DFT results

## Mo2Pd3 (space group I4/mmm)
DFT (PBEsol) results
volume of the unit cell: 146.7 Å³
number of atoms in the cell: 10

## monoclinic Ni2IrPtSi4 (space group Pm)
MACE-MPA-0 (machine-learned potential) results
cell volume: 108.5 Å³
number of formula units Z: 1
volume per atom: 13.56 Å³

## Nb2O5 (space group Cm)
DFT (r2SCAN) results
unit cell volume: 538.8 Å³
number of atoms in the cell: 42
volume per atom: 12.83 Å³

## rhombohedral elemental antimony (space group R-3m)
r2SCAN+SOC results
unit cell volume (hexagonal axes): 191.0 Å³
number of atoms in the cell: 6

## rhombohedral ReNb6 (space group R-3)
DFT (r2SCAN) results
unit cell volume (hexagonal axes): 364.9 Å³
number of formula units Z: 3

## Mg2AgAl (space group P63/mmc)
DFT (r2SCAN) results
cell volume (8 atoms): 153.3 Å³

## orthorhombic NiPd2Fe3 (space group Imma)
DFT (r2SCAN) results
unit cell volume (Z = 4): 309.4 Å³

## monoclinic In2TlCsICl3 (space group Pm)
DFT (r2SCAN) results
cell volume V: 306.6 Å³
number of atoms in the cell: 8
volume per atom: 38.33 Å³

## CaAgYZn (space group P4mm)
DFT (r2SCAN) results
unit-cell volume (4 atoms): 95.83 Å³

## orthorhombic BeOsW (space group Ima2)
DFT (r2SCAN) results
unit cell volume: 147.5 Å³
number of atoms in the cell: 12

## monoclinic Cd6S4TeSe (space group Cm)
optB88-vdW results
unit cell volume: 552.2 Å³
number of atoms in the cell: 24

## Y17Ir6AsO36 (space group P1)
r2SCANh results
unit cell volume: 799.2 Å³
number of formula units Z: 1

## tetragonal In3AuPd12 (space group P4/mmm)
DFT (r2SCAN) results
unit cell volume (16 atoms): 253.6 Å³
volume per atom: 15.85 Å³

## Li9Pd2O4F5 (space group Immm)
r2SCAN+rVV10 results
volume of the unit cell: 363.2 Å³
number of atoms in the cell: 40

## tetragonal Zr2O3 (dizirconium trioxide) (space group P-4m2)
DFT (r2SCAN) results
unit cell volume: 56.35 Å³
number of formula units Z: 1
volume per atom: 11.27 Å³

## trigonal Sn9Si2C (space group P3m1)
DFT (r2SCAN) results
unit cell volume (Z = 1): 350.3 Å³